Simulation summary

According to DFT-HSE06, ScRhGe (P$\bar{6}$2m) (on the lattice of ScCuGe) has a theoretical VBM–CBM gap of 0.0 eV.

At the DFT-r2SCAN level, Ba$_3$Bi$_2$WO$_9$ (P$\bar{3}$c1) shows an average Ba Bader charge of 1.60 e, an average Bi Bader charge of 1.91 e, an average W Bader charge of 3.12 e and an average O Bader charge of -1.30 e.

At the DFT-r2SCAN level, Sc4GaN5 (I-4m2) (on the lattice of In4GaN5) shows an elastic stiffness c33 of 174.3 GPa, an elastic stiffness c44 of 70.42 GPa, a ν$_H$ of 0.307, a polycrystalline longitudinal sound velocity of 7.322 km/s, a polycrystalline shear wave velocity of 3.861 km/s and a Debye temperature from elastic constants of 524.2 K.

According to DFT-HSE06, Rb$_2$CaZrSe$_4$ (P2/m) has a theoretical VBM–CBM gap of 1.6 eV.

According to r2SCAN+rVV10, C$_{13}$H$_8$CuN$_4$O$_6$ (P$\bar{1}$) has an electron effective mass at 19° from the b axis of 11 m₀ and an electron m* at 2° relative to the c axis of 34 m₀.

According to DFT-HSE06, the point defect $\mathrm{C_{N}}$ in Al$_{17}$O$_{21}$N$_3$ (P1) (site 1a at 0.48 0.24 0.51) has a transition level ε(−/0) measured from the VBM of 2.87 eV and a transition level ε(−/0) measured down from the CBM of 3.00 eV.

At the DFT (LDA) level, a sheet of CoPtSe4 (P2/m) (1 layer) shows a cleavage energy of 0.8 J m-2.

At the r2SCAN with HSE06 band edges level, Bi on In's site in Bi3In5S12 (C2/m) (site 2a at 0 0 0, in the growth that favours it most) shows an E$_{form}$ at the VBM (q = 0) of 0.33 eV, an E$_{form}$ at the VBM (q = -1) of 2.49 eV and an E$_{form}$ at the VBM (q = -2) of 4.66 eV.

According to r2SCAN+U, Co8O2(AsO6)(AsO4)2 (C2/m) has a fractional change in magnetic moment per fractional change in volume of 0.13 and a bulk modulus (K) of 135 GPa.

At the DFT-PBEsol level, Ca2La4Ge2ON (I4/mmm) (remark: without LO-TO splitting) shows a highest-frequency Γ mode without LO–TO splitting of 400 cm⁻¹.

According to DFT-r2SCAN, Rh$_3$Pd$_2$Pt$_4$ (C2/m) has an average Bader volume per Rh atom of 13.8 Å3, an average Bader volume per Pd atom of 14.1 Å3 and an average Bader volume per Pt atom of 15.9 Å3.

At the DFT-r2SCAN level, VW4Mo (C2/m) shows a C44 of 121 GPa, a C55 of 135 GPa, a C66 of 121 GPa, a C15 of 21.9 GPa, a C25 of 0.3 GPa and a C35 of -21.4 GPa.

According to HSE06+D3(BJ), As substituting for Se (site 3 of 5) in Hf2Zr3Se10 (P-1) (1 in 20) (remark: doubtful: it includes the strain energy of another functional's geometry) has a substitution energy E$_{sub}$ of 2.4 eV.

At the DFT-r2SCAN level, amorphous Y0.9Si0.1O1.55 on GaN (remark: a learned potential made the glass) shows an insulator density of 4.81 g/cm3 and a gate dielectric optical permittivity ε$_{opt}$ of 3.65.

At the DFT-r2SCAN level, the (011) surface of Ti2AsH (Cmcm) shows a surface energy per unit area of 1.4 J m-2.

At the r2SCAN with HSE06 band edges level, the point defect $\mathrm{H_{i}}$ in CaCo$_2$O$_4$ (Pnma) shows a 0–0 transition energy for hole capture starting from charge state 0 of 2.09 eV, a structural relaxation energy after a defect of charge 0 captures a hole of 0.34 eV, a mean phonon energy E$_{ph}$ for capture of a hole by the 0 charge state of 54 meV, a lower limit of the Huang-Rhys parameter for hole capture at q = 0 of 6.2, a classical energy barrier for hole capture by multiphonon emission at charge 0 of 2.27 eV and a peak photon energy emitted if hole capture by the 0 charge state is radiative of 1.75 eV.

At the DFT-r2SCAN level, CsRb$_2$SbF$_6$ (R3) shows a min. optical phonon freq. at Γ (imag. as negative) of 60.47 cm⁻¹.

According to HSE06 + spin-orbit coupling, conduction electrons in Ti$_2$InC MAX phase has an absolute Seebeck coefficient S(T = 300 K) at doping level N = 1e+21 cm⁻³ of 7 μV K⁻¹.

According to DFT-HSE06, Sc2InN (R-3m) (remark: without LO-TO splitting) has a highest-frequency Γ mode without LO–TO splitting of 460 cm⁻¹.

At the r2SCAN + spin-orbit coupling level, La$_2$AuP$_2$O (C2/m) (remark: The undoped crystal's own electrons and holes change the coefficient by 10 μV/K or more up to 10¹⁹ per cm³ at 300 K, up to 10²⁰ at 600 K and up to 10²⁰ at 900 K, and the second set's often at heavier doping and lower temperature too. Those values, of which some even have their sign reversed, hang on the gap, and on giving electrons and holes the same relaxation time. r2SCAN usually makes a gap too narrow. HSE06 gives these bands a gap of 0.18 eV) shows a n$_i$(300 K) of 1.4e+19 cm⁻³, a n$_i$(600 K) of 4.9e+19 cm⁻³ and a n$_i$(900 K) of 1e+20 cm⁻³.

According to DFT-r2SCAN, Ca$_7$H$_{12}$Cl$_2$ (P$\bar{6}$) (remark: signs depend on the cell's orientation) has an electro-optic tensor element r$_{22}$ of 0.10 pm/V and an electro-optic tensor element r$_{11}$ of -0.06 pm/V.

According to r2SCAN+D3(BJ), RbNa$_2$AgS$_2$ (Pnnm) has a mean clamped-ion dielectric constant of 3.513 and a direction-averaged n(0) of 1.874.

According to r2SCAN+rVV10, AsSeS (P2$_1$) has a C46 of -0.8 GPa.

At the DFT-PBEsol level, ScYAl$_2$N$_4$ (P2/m) shows a K$_0$ of 214 GPa.